{"compound": "tetragonal HfNi2Si2", "space_group": "I4/mmm", "method": "SevenNet-l3i5 (machine-learned potential)", "volume of the unit cell [Å³]": 136.6, "number of formula units Z": 2}
{"compound": "SrMnO3", "space_group": "Pm-3m", "method": "r²SCAN+U", "volume of the unit cell [Å³]": 54.80, "number of formula units Z": 1}
{"compound": "Si3GeO8", "space_group": "P1", "method": "PBEsol", "volume of the unit cell [Å³]": 194.9, "number of formula units Z": 1}
{"compound": "orthorhombic MgZnBr4", "space_group": "Cmcm", "method": "r2SCAN", "volume of the unit cell (24 atoms) [Å³]": 656.4}
{"compound": "monoclinic KUCl5", "space_group": "C2/c", "method": "r²SCAN+U", "volume of the unit cell [Å³]": 982.8, "number of atoms in the cell": 28}
{"compound": "monoclinic Bi3Te4O10Cl5", "space_group": "C2/m", "method": "r²SCAN+rVV10", "volume of the unit cell [Å³]": 811.8, "number of formula units Z": 2, "volume per atom [Å³]": 18.45}
{"compound": "hexagonal UAgGa", "space_group": "P6_3/mmc", "method": "SCAN+rVV10", "volume of the unit cell [Å³]": 113.6, "number of atoms in the cell": 6}
{"compound": "monoclinic NaBaAlH6", "space_group": "P2_1/c", "method": "r2SCAN", "volume of the unit cell [Å³]": 466.9, "number of formula units Z": 4}
{"compound": "orthorhombic Ag3Al", "space_group": "Pmmn", "method": "PBEsol", "volume of the unit cell [Å³]": 129.6, "number of formula units Z": 2}
{"compound": "monoclinic Ta5Au", "space_group": "C2/m", "method": "HSE06", "volume of the unit cell [Å³]": 214.6, "number of formula units Z": 2, "volume per atom [Å³]": 17.88}
{"compound": "monoclinic YAgW2O8", "space_group": "C2/m", "method": "SevenNet-0 (machine-learned potential)", "volume of the unit cell [Å³]": 642.5, "number of atoms in the cell": 48}
{"compound": "tetragonal Sr3WTe5", "space_group": "I4/mcm", "method": "r2SCAN", "volume of the unit cell (Z = 4) [Å³]": 1244}
{"compound": "rhombohedral Hg5Se2Te3", "space_group": "R3m", "method": "Stillinger-Weber (force field)", "volume of the unit cell (hexagonal axes, 30 atoms) [Å³]": 941.9}
{"compound": "Mg5Cd2Se7", "space_group": "Immm", "method": "PBEsol", "volume of the unit cell (Z = 2) [Å³]": 586.1}
{"compound": "monoclinic Mg2GeSe4", "space_group": "C2", "method": "PBE", "volume of the unit cell [Å³]": 377.5, "number of atoms in the cell": 14}
{"compound": "orthorhombic Na2La2Cr3O10", "space_group": "Immm", "method": "PBE+U", "volume of the unit cell (34 atoms) [Å³]": 410.7}